{"compound": "CaCu2F7", "space_group": "C2/c, no. 15", "system": "element: Cu", "method": "PBEsol+U+V (U and V by linear response)", "maximum local magnetic moment (PBEsol+U+V) [μB]": 1.11}